Computed values

HSE06 + spin-orbit coupling gives Cd2P3I in C2/c an intrinsic electrical conductivity divided by the relaxation time at 900 K of 0.00012 ×10¹⁸ per Ω m s.